DFT results

At the r²SCAN+U level, double perovskite Sr<sub>2</sub>CoNbO<sub>6</sub> [No. 225] shows a cell volume of 469.2 Å³ and a number of formula units Z of 4. According to PBE+U, EuCoGa<sub>4</sub> [No. 63] has a cell volume of 444.0 Å³ and a number of formula units Z of 4. At the r²SCAN+U level, MgCrSi<sub>2</sub>O<sub>6</sub> [No. 15] shows a unit cell volume of 436.0 Å³ and a number of atoms in the cell of 40. At the r²SCAN+rVV10 level, LiFeAs [No. 129] shows a unit cell volume of 92.82 Å³, a number of formula units Z of 2 and a volume per atom of 15.47 Å³. According to DFT (PBEsol), ZrGeSb [P4/nmm] has a unit cell volume (Z = 2) of 123.4 Å³. According to DFT (r2SCAN), SrCa<sub>5</sub>Sn<sub>10</sub> [No. 38] has a unit-cell volume of 927.4 Å³ and a number of formula units Z of 2. At the MS2 level, B2 LiAg shows a cell volume (Z = 1) of 30.51 Å³. At the r²SCAN+rVV10 level, K<sub>2</sub>Te<sub>3</sub> [No. 74] shows a unit cell volume of 773.8 Å³ and a number of atoms in the cell of 20. At the DFT (r2SCAN) level, B2 W<sub>0.5</sub>Mo<sub>0.5</sub> [No. 221] shows a unit cell volume (2 atoms) of 31.53 Å³ and a volume per atom of 15.77 Å³. At the DFT (r2SCAN) level, Sr<sub>2</sub>(BH<sub>4</sub>)I<sub>3</sub> [No. 156] shows a conventional cell volume of 261.6 Å³ and a number of atoms in the cell of 10. According to DFT (r2SCAN), GeSiO<sub>4</sub> [No. 216] has a unit-cell volume of 450.0 Å³ and a number of formula units Z of 4. According to DFT (PBEsol), Ga2NAs [R3m] has a volume of the unit cell (hexagonal axes) of 199.7 Å³ and a number of formula units Z of 3. At the DFT (r2SCAN) level, Zr<sub>3</sub>Cu<sub>2</sub>Zn [No. 227] shows a conventional cell volume of 1668 Å³, a number of atoms in the cell of 96 and a volume per atom of 17.37 Å³. At the optB88-vdW level, AgScSe<sub>2</sub> [No. 166] shows a cell volume (hexagonal axes) of 322.7 Å³ and a number of formula units Z of 3. According to MS2, ScPd2Pb [Fm-3m] has a cell volume V (16 atoms) of 287.6 Å³ and a volume per atom of 17.98 Å³. According to PET-OMat-S (machine-learned potential), ScGa<sub>2</sub>AlN<sub>4</sub> [No. 6] has a volume of the unit cell (8 atoms) of 97.37 Å³. According to DFT (PBEsol), NiFe3 [R-3m] has a unit-cell volume (hexagonal axes) of 132.3 Å³ and a number of formula units Z of 3. At the rigid-ion Morse (force field) level, BaCaSn<sub>2</sub>O<sub>6</sub> [No. 123] shows a unit cell volume of 134.8 Å³ and a number of atoms in the cell of 10. At the PET-OMat-S (machine-learned potential) level, Y<sub>3</sub>C [No. 71] shows a volume of the unit cell (Z = 2) of 203.8 Å³. According to r²SCAN+rVV10, Be(BF4)F [Cc] has a volume of the unit cell of 303.8 Å³ and a number of atoms in the cell of 28. At the DFT (PBEsol) level, Sr2NiH4 [I4/mmm] shows a volume of the conventional unit cell of 191.8 Å³, a number of atoms in the cell of 14 and a volume per atom of 13.70 Å³. At the r²SCAN+U+rVV10 level, CrOBr [No. 59] shows a unit cell volume (6 atoms) of 104.4 Å³. At the r²SCAN+U level, Co8InO4(PO4)3F4 [P1] shows a cell volume V (Z = 1) of 368.0 Å³. According to DFT (r2SCAN), Zn<sub>3</sub>Ga<sub>2</sub>Sn [No. 12] has a unit cell volume (24 atoms) of 444.0 Å³. At the DFT (r2SCAN) level, Fe<sub>2</sub>PdMn<sub>6</sub> [No. 12] (remark: not the ground state; doubtful) shows a unit-cell volume (18 atoms) of 248.7 Å³. According to DFT (r2SCAN), CaYMnGe<sub>2</sub> [No. 63] has a conventional cell volume of 437.8 Å³ and a number of atoms in the cell of 20. At the DFT (r2SCAN) level, Sr2CeNpN4 [P2/m] shows a unit cell volume (8 atoms) of 135.5 Å³. According to DFT (PBEsol), HfCrNi<sub>6</sub> [No. 25] has a conventional cell volume of 92.47 Å³ and a number of atoms in the cell of 8. According to rigid-ion Morse (force field), Cu2O [Fm-3m] has a unit-cell volume (12 atoms) of 88.13 Å³ and a volume per atom of 7.344 Å³. At the rVV10 level, SbSe<sub>2</sub> [No. 164] (remark: doubtful: it relaxed to a cell whose proportions differ from the given one's by over 8%) shows a volume of the conventional unit cell of 80.83 Å³, a number of formula units Z of 1 and a volume per atom of 26.94 Å³. According to r²SCAN+rVV10, NbS2I2 [P-1] has a volume of the conventional unit cell (Z = 2) of 288.2 Å³. At the r²SCAN+U level, Cs<sub>3</sub>MnO<sub>4</sub> [No. 62] shows a cell volume V of 729.9 Å³ and a number of formula units Z of 4.